Within HISS+SOC, an YSO(110) slab (space group Cmce, orthorhombic) (thickness t = 5.1 Å) is found to have a surface electron affinity χ of 1.93 eV.

Within r2SCAN, Fe3Mg4Ca4H22 (space group P-43m, cubic) is found to have an average phonon frequency of the Ca atoms of 190 cm-1, an average phonon frequency of the Mg atoms of 241 cm-1, an average phonon frequency of the Fe atoms of 260 cm-1 and an average phonon frequency of the H atoms of 1101 cm-1.

Within r2SCAN+rVV10, NpBa2RbS5 (space group Immm, orthorhombic) is found to have an energy above the convex hull of 81 meV per atom, a cohesive energy of 4.77 eV per atom, a calculated density of 4.42 g/cm³ and a SOC-corrected formation energy of -1.936 eV per atom.

FeTaSe2 (space group P21/c) was studied in HSE06, where its computed E_gap equals 0.00 eV.

Within r2SCAN+SOC, PtRuFeTa (space group Pmmm, orthorhombic) is found to have a spin magnetisation of 0.54 T.

Within r2SCAN, Sr2IrO4 (space group I41/acd) is found to have an average phonon frequency of the Sr atoms of 133 cm-1, an average phonon frequency of the Ir atoms of 182 cm-1 and an average phonon frequency of the O atoms of 374 cm-1.

Within r2SCAN+rVV10, monolayer SnSe2 stacked on monolayer TiNBr is found to have an E_bind of 11.2 meV Å⁻², a vertical distance between the layers of 3.48 Å and an interface dipole barrier of 0.0193 eV.

Mg2Sc6N (space group Fm-3m, cubic) was studied in r2SCAN, where its ωp equals 1.81 eV, its Fermi-surface rms average of vF equals 2.00 ×10⁵ m/s and its interconnect figure of merit ρλ equals 31.6 ×10⁻¹⁶ Ω m².

Substitutional nitrogen on the sulfur site (N_S) in Ge2SeS (space group P2_1/m, monoclinic) was studied in r2SCAN+rVV10 with HSE06 band edges (remark: further charges may be stable), where its number of unpaired electrons per defect of charge 0 equals 1 and its number of unpaired electrons per defect of charge -1 equals 0.00.

Zn3Cu2Ba2 (space group C2/m, monoclinic) was studied in r2SCAN, where its 44 component of the elastic stiffness tensor in Voigt notation equals 39.8 GPa, its 55 component of the elastic stiffness tensor in Voigt notation equals 16.9 GPa, its 66 component of the elastic stiffness tensor in Voigt notation equals 6.6 GPa, its 15 component of the elastic stiffness tensor in Voigt notation equals -8.4 GPa, its 25 component of the elastic stiffness tensor in Voigt notation equals 3.1 GPa and its 35 component of the elastic stiffness tensor in Voigt notation equals 5.7 GPa.

Within r2SCAN+rVV10, P4/nmm BiOF(001) with a Fm-3m HfO2(110) overlayer is found to have a work of separation per unit area of 0.846 J/m^2, a minimum interfacial distance of 2.19 Å and a potential step due to the interface dipole of 0.545 eV.

Hf_i diffusion in zinc blende ZnS (4+ charge state) was studied in HSE06 (remark: In r2SCAN a form with the displaced host atom further from the guest, or the host further rearranged, lies up to 0.3 eV below the lowest compact form), where its ΔEm for 3D migration equals 0.86 eV.

Within r2SCAN+rVV10 with HSE06 band edges, antisite bromine on the nitrogen sublattice (Br_N) in ThNBr (space group P4/nmm, tetragonal) (remark: further charges may be stable) is found to have a 0–0 transition energy for hole capture starting from charge state +1 of 3.30 eV.

Within r2SCAN+rVV10, a-Si0.696C0.217N0.087:H (8 at.% H, density 2.433 g/cm³) (remark: a learned potential made the glass) is found to have a 300 K min. thermal conductivity (Cahill-Pohl) of 1.3 W/(m·K), a Cahill minimum lattice thermal conductivity κ_min at high temperature of 1.7 W/(m·K), a longitudinal sound velocity vl of 8.27 km s⁻¹ and a transverse sound speed cT of 4.99 km s⁻¹.

V2Hg2O7 (space group Pnma, orthorhombic) was studied in r2SCAN, where its nearest-neighbour bond length d(V–O) equals 1.63 Å and its nearest-neighbour bond length d(Hg–O) equals 2.08 Å.

Eu2UF8 (space group I4/mmm) was studied in r2SCAN+U, where its absolute local spin moment on Eu including SOC equals 6.50 Bohr magnetons, its absolute local spin moment on U including SOC equals 2.16 Bohr magnetons and its net spin moment with SOC equals 15.85 μB per formula unit.

Within r2SCAN+rVV10, K2S3O10 (space group P-1, triclinic) is found to have an incompressibility of 23 GPa.

Within r2SCAN, Sc8Ru2Pd (space group Imm2) is found to have a shear modulus of 20.6 GPa, a tensile modulus of 57.4 GPa, a negative ratio of transverse to axial strain of 0.39, a calculated density of 4.96 g/cm³, a B of 87.0 GPa and an elastic anisotropy (universal index) of 1.3.

P-type transport in CdAg2GeTe2Se2 (space group C2, monoclinic) was studied in r2SCAN+SOC (remark: The undoped crystal's own electrons and holes change the coefficient by 10 μV/K or more up to 10¹⁹ per cm³ at 600 K and up to 10²⁰ at 900 K, and the second set's often at heavier doping and lower temperature too. Those values, of which some even have their sign reversed, hang on the gap, and on giving electrons and holes the same relaxation time. r2SCAN usually makes a gap too narrow. HSE06 gives these bands a gap of 0.67 eV), where its peak relaxation-time-normalized power factor at room temperature equals 12 ×10¹⁰ W/(m K² s), its peak relaxation-time-normalized power factor at 600 K equals 32 ×10¹⁰ W/(m K² s) and its peak relaxation-time-normalized power factor at 900 K equals 50 ×10¹⁰ W/(m K² s).

H vacancy in C21H14BrClN2 (space group P-1) (site 2i at 0.3 0.9 0.09) was studied in r2SCAN+rVV10 with HSE06 band edges (remark: further charges may be stable), where its number of unpaired electrons per defect of charge +1 equals 0.00, its number of unpaired electrons per defect of charge 0 equals 1 and its number of unpaired electrons per defect of charge -1 equals 0.00.

Fm-3m Na2Se(110) with a Cmcm TiSi2(010) overlayer, lattice match 2 was studied in r2SCAN+rVV10 (remark: this method failed a lab check: work of separation), where its work of separation per unit area equals 0.695 J/m^2.

Within PBEsol, Zr3HfN4 (space group P-3m1, trigonal) is found to have a line resistivity at 8 nm linewidth and 300 K (square cross-section) of 28.4 μΩ·cm.

CrMgNaF6 (space group P-31c, trigonal) was studied in r2SCAN+U, where its conduction-band effective mass parallel to the ab plane equals 29 m_0.

BiPd6Sr2 (space group C2/m, monoclinic) was studied in r2SCAN, where its cell volume per atom equals 20.8 Å^3/atom.